DFT results

orthorhombic Ca$_{2}$Al$_{3}$Ga$_{5}$ in No. 21
functional: PET-MAD-S 1.6 (machine-learned potential)
unit cell volume: 394.2 Å³
number of formula units Z: 2

NiAs-type nickel antimonide
functional: DFT (LDA)
unit cell volume (Z = 2): 66.49 Å³

orthorhombic V$_{3}$Mn$_{4}$Si in No. 47
functional: DFT-r2SCAN
remark: doubtful
unit cell volume: 106.7 Å³
number of formula units Z: 1

Sr2AuPb2 in C2/m
functional: DFT-r2SCAN
unit cell volume: 624.2 Å³
number of atoms in the cell: 20
volume per atom: 31.21 Å³

orthorhombic calcium pyroniobate in No. 36
functional: DFT-r2SCAN
unit cell volume (Z = 4): 572.0 Å³

Rb2TeSe2 in Cmc21
functional: DFT-PBEsol
unit cell volume (20 atoms): 662.8 Å³

TiRh2Pd in P4/mmm
functional: DFT-HSE06
unit cell volume (Z = 1): 55.99 Å³

orthorhombic DyNiPtO$_{4}$ in No. 62
functional: r²SCAN+U
unit cell volume: 314.4 Å³
number of atoms in the cell: 28

trigonal HfTaCN in No. 156
functional: DFT-PBE
unit cell volume: 47.55 Å³
number of formula units Z: 1

TaTiN2 in P-62m
functional: rMS-RPBEl
unit cell volume: 123.8 Å³
number of formula units Z: 3
volume per atom: 10.32 Å³

tetragonal Ta$_{2}$NbPd in No. 123
functional: DFT-r2SCAN
unit cell volume: 68.84 Å³
number of formula units Z: 1

trigonal CsPbSb in No. 156
functional: DFT-HSE06
unit cell volume: 130.4 Å³
number of formula units Z: 1
volume per atom: 43.47 Å³